Computed values

With TM, we obtain for Nb10Pb7 (P-31m, trigonal) an energy of formation of 0.2 eV per atom.
With r2SCAN meta-GGA, we obtain for Ni2CuSi (Fm-3m, cubic) an energy of formation of -0.3 eV per atom.
With HSE06 hybrid DFT, we obtain for SrV2O6 (C2/m) (remark: doubtful: it includes the strain energy of another functional's geometry) an energy of formation of -2.6 eV per atom.
Calculations on Ag2AlFeCl6I2 (P1, triclinic) (1 + 1 superlattice) with r2SCAN meta-GGA yield an energy of formation of -1.0 eV per atom.
Calculations on Li2RaSiSe4 (I-42m) with MS0 yield an energy of formation of -1.3 eV per atom.
With r2SCAN meta-GGA, we obtain for ordered Mg0.75Zn0.25O (Pm-3m, cubic) an energy of formation of -2.6 eV per atom.
Calculations on Mo5C2 (C2/c) with r2SCAN meta-GGA yield an energy of formation of -0.1 eV per atom.
Calculations on double perovskite Ba2LuRuO6 (started as Fm-3m) with SOGGA yield an energy of formation of -2.5 eV per atom.
Calculations on UIClF (R3m, rhombohedral) with r²SCAN+rVV10 yield an energy of formation of -2.5 eV per atom.
With BEEF-vdW, we obtain for Sc3HfCo4 (Pmmm, orthorhombic) (remark: doubtful: it includes the strain energy of another functional's geometry) an energy of formation of -0.4 eV per atom.
With r2SCAN meta-GGA, we obtain for RuBiAsO (P4/nmm) an energy of formation of -0.6 eV per atom.
With revTPSS, we obtain for NH6AsO4 (I-42d, tetragonal) an energy of formation of -0.8 eV per atom. As measured, it has a formation enthalpy of -1059.8 kJ/mol, or -0.91534 eV/atom (single crystal, 298.15 K).